Calculated properties

Q: What does r2SCAN+rVV10 give for Cs₄K₃BaCl₈ (R3̄m)?
A: The density of states at the Fermi energy is 0.33 per eV per atom.

Task: estimate the r2SCAN meta-GGA result for SrTa₂V₂O₁₁ (Cm).
Answer: linear strain along a (%) per 1% increase in volume 0.29, percentage b-axis strain at 1% volumetric strain 0.19 and percentage change in lattice constant c for a volume change of 1% 0.54

Q: What does PBEsol with spin–orbit coupling give for YPdSn (P6̄2m)?
A: The Drude plasma frequency is 2.9 eV, the rms electron speed at EF is 0.43 ×10⁶ m/s, the density of states at the Fermi level for both spins is 0.36 per eV per atom, the electron–phonon coupling constant λ is 0.21, the transport EPC parameter is 0.24 and the phonon energy ħω where cumulative λtr(ω) reaches λtr/2 is 12 meV.

Q: What does DFT-LDA give for MoSi2-type Ti₂Pd?
A: The ρ0λ within the basal plane is 10.15 10⁻¹⁶ Ω m² and the ρλ product along [001] is 13.22 10⁻¹⁶ Ω m².